DFT results

compound & space group & case & functional & S vacancy formation energy E$_{vac}$ at the surface [eV] \\
\hline
trigonal AgScHf$_2$S$_6$ & P$\bar{3}$1m & element: S & r²SCAN+rVV10 & 3.09 \\